Calculated properties

## orthorhombic Si2CSn (Fmm2)
rev-vdW-DF2 results
average volume per atom: 19.1 Å3/atom